strontium zinc phosphide (Sr2ZnP2) (Cmc21), Li_Sr, 4a position (0, 0.03, 0), optimal growth conditions for forming this defect
functional: r2SCAN+rVV10 with HSE06 band edges
ΔH_f (E_F = E_VBM + E_g/2): 0.63 eV

ScGa3N4 (Cm), interstitial N, in the growth that favours it most
functional: r2SCAN with HSE06 band edges
ΔH_f (E_F = E_VBM + E_g/2): 4.14 eV

AlSiO3 (P-31m), v_O, at the defect's most favorable μ limit
functional: r2SCAN with HSE06 band edges
ΔH_f (E_F = E_VBM + E_g/2): 2.11 eV

Ca2GeSiN4 (I-4), V on Ge's site, in equilibrium with the phases into which the crystal would decompose
functional: r2SCAN with HSE06 band edges
ΔH_f (E_F = E_VBM + E_g/2): 1.46 eV

half-Heusler TiCoSb (F-43m), Te_Sb, at the defect's most favorable μ limit
functional: r2SCAN with HSE06 band edges
remark: further charges may be stable
ΔH_f (E_F = E_VBM + E_g/2): -0.31 eV

TlAlGeS3 (P21/m), Al vacancy, in the growth that favours it most
functional: r2SCAN with HSE06 band edges
remark: further charges may be stable
ΔH_f (E_F = E_VBM + E_g/2): 0.45 eV

Bi2GeO5 (Cmc21), Dy_Bi, at the defect's most favorable μ limit
functional: r2SCAN with HSE06 band edges
remark: further charges may be stable
ΔH_f (E_F = E_VBM + E_g/2): 0.40 eV

YSc5N6 (C2/m), Pm on Y's site, in the growth that favours it most
functional: r2SCAN with HSE06 band edges
ΔH_f (E_F = E_VBM + E_g/2): 0.69 eV